First-principles data

r2SCAN+U predicts that CaCuV2O7 (P21/c) (temperature: 300) (remark: without scattering by spins) has a lattice thermal conductivity along the most conductive direction at 300 K (BTE, r2SCAN+U) of 2.46 W/m-K, an average lattice thermal conductivity of the isotopically pure crystal at 300 K (BTE, r2SCAN+U) of 1.99 W/m-K, a lattice thermal conductivity along the a axis at 300 K from the Boltzmann transport equation with r2SCAN+U of 1.96 W/m-K, a b-axis κ_L at 300 K from the phonon BTE with r2SCAN+U of 2.19 W/m-K and a lattice thermal conductivity along the c axis at 300 K (BTE, r2SCAN+U) of 1.71 W/m-K.
r2SCAN+U predicts that BaCu2O4 (Cmmm) (temperature: 300) has a lattice thermal conductivity along the most conductive direction at 300 K (BTE, r2SCAN+U) of 23.27 W/m-K, an average lattice thermal conductivity of the isotopically pure crystal at 300 K (BTE, r2SCAN+U) of 10.22 W/m-K, a Γ_4ph/Γ_total of heat-carrying phonons at 300 K (r2SCAN+U, BTE) of 10.6 %, a mean free path at which the normalized cumulative κ_ph reaches 0.5 at 300 K in r²SCAN+U BTE calculations of 12.3 nm, a lattice thermal conductivity along the a axis at 300 K from the Boltzmann transport equation with r2SCAN+U of 3.91 W/m-K and a b-axis κ_L at 300 K from the phonon BTE with r2SCAN+U of 23.27 W/m-K.